## La2MgO2Se2 (P-4m2), P at the Se position
the study of a defect (r²SCAN, against HSE06's band edges) results
formation energy of the defect with the Fermi level at mid-gap, under growth conditions that favour it: 0.91 eV

## Y6MoO12 (R-3), Ti at the Mo position
the study of a defect (r²SCAN, against HSE06's band edges) results
formation energy of the defect with the Fermi level at mid-gap, under growth conditions that favour it: 1.53 eV
defect formation energy at mid-gap on the lowest-energy site under the most favorable growth conditions: 1.53 eV

## Al6AsP5 (Cm), Si at the P position
the study of a defect (r²SCAN+rVV10, against HSE06's band edges) results
formation energy of the defect with the Fermi level at mid-gap, under growth conditions that favour it: 1.15 eV

## Er2ZnS4 (Pnma), Cu on Zn's site
the study of a defect (r²SCAN, against HSE06's band edges) results
formation energy of the defect with the Fermi level at mid-gap, under growth conditions that favour it: -0.19 eV
defect formation energy at mid-gap on the lowest-energy site under the most favorable growth conditions: -0.19 eV

## B-type dysprosium oxide, Cl interstitial defect
the study of a defect (r²SCAN, against HSE06's band edges, with one trapped carrier's self-interaction removed) results
formation energy of the defect with the Fermi level at mid-gap, under growth conditions that favour it: 2.96 eV
interstitial formation energy at mid-gap (elemental reference): 1.64 eV

## wurtzite aluminum nitride (P63mc), Hg at the Al position
the study of a defect (r²SCAN, against HSE06's band edges) results
formation energy of the defect with the Fermi level at mid-gap, under growth conditions that favour it: 4.51 eV